crystal & space group & functional & remark & result \\
\hline
CdMnO2 & P3m1 & DFT (PBEsol) & - & unit cell volume 174.7 Å³; number of formula units Z 3 \\
CrSi$_{4}$TaTi$_{4}$ & P3m1 & DFT (r2SCAN) & doubtful & unit cell volume 178.0 Å³; number of formula units Z 1; volume per atom 17.80 Å³ \\
rock-salt TaC & Fm-3m & LAK & - & cell volume V (8 atoms) 90.74 Å³; volume per atom 11.34 Å³ \\
GeSbAsO6 & P312 & hybrid DFT (HSE06) & - & conventional cell volume 102.8 Å³; number of atoms in the cell 9 \\
Pb3Sn2S2Se3 & R3m & DFT (PBEsol) & - & unit cell volume (hexagonal axes) 793.6 Å³; number of formula units Z 3 \\
HfN$_{5}$Y$_{4}$ & I4 & DFT (r2SCAN) & - & unit cell volume (20 atoms) 277.8 Å³ \\
wolframite-type NiMoO4 & P2/c & DFT (r2SCAN) & - & unit-cell volume 125.9 Å³; number of formula units Z 2 \\
BaFe$_{4}$O$_{8}$Sr & P$\bar{3}$1m & DFT (PBE) & - & cell volume V 208.6 Å³; number of formula units Z 1 \\
Co$_{2}$Ge$_{2}$Ni & P3m1 & MACE-MPA-0 (machine-learned potential) & - & unit cell volume 64.84 Å³; number of atoms in the cell 5 \\
FeAl4 & I4/m & HSE12s & - & unit cell volume 137.7 Å³; number of atoms in the cell 10 \\
CdCs$_{2}$MgSe$_{6}$Y$_{2}$ & Amm2 & DFT (r2SCAN) & - & volume of the unit cell 767.2 Å³; number of atoms in the cell 24 \\
AlAs$_{2}$Ga$_{2}$In$_{3}$P$_{4}$ & Cm & DFT (PBEsol) & - & volume of the conventional unit cell 564.2 Å³; number of formula units Z 2; volume per atom 23.51 Å³ \\
Ga & Cmce & DFT (PBEsol) & - & unit cell volume 155.1 Å³; number of atoms in the cell 8 \\
AgIn$_{3}$Se$_{5}$ & C222 & r2SCAN+rVV10 & - & unit-cell volume (Z = 4) 1012 Å³; volume per atom 28.10 Å³ \\
Bi$_{2}$Cd$_{3}$In$_{2}$Mg & Fmmm & DFT (r2SCAN) & - & unit-cell volume 832.0 Å³; number of formula units Z 4 \\
PtOTe & P3m1 & r2SCAN+rVV10 & - & cell volume (Z = 1) 49.40 Å³; volume per atom 16.47 Å³ \\
C$_{17}$H$_{16}$O$_{4}$S & Cc & r2SCAN+rVV10 & - & conventional cell volume 1467 Å³; number of formula units Z 4; volume per atom 9.650 Å³ \\
Fe2Co3Pt7Cu2 & P4mm & EAM (force field) & - & cell volume 179.9 Å³; number of formula units Z 1 \\
GeSe$_{8}$SiSn$_{2}$ & P$\bar{1}$ & PET-OMat-S+D3(BJ) (machine-learned potential) & - & unit-cell volume (12 atoms) 287.0 Å³; volume per atom 23.91 Å³ \\
Br$_{2}$IInK & P1 & DFT (PBEsol) & - & volume of the conventional unit cell (Z = 2) 374.9 Å³ \\
Ba2Zn2GePb & Amm2 & SevenNet-l3i5 (machine-learned potential) & - & unit cell volume 377.0 Å³; number of atoms in the cell 12 \\
CsF$_{3}$OTi & P31m & DFT (r2SCAN) & - & conventional cell volume (Z = 3) 311.9 Å³ \\
GeO$_{8}$SiZr$_{2}$ & P2/m & DFT (PBEsol) & - & unit cell volume 128.4 Å³; number of formula units Z 1 \\
Cd$_{5}$S$_{2}$Se$_{3}$ & Imm2 & Stillinger-Weber (force field) & - & cell volume V 530.2 Å³; number of formula units Z 2 \\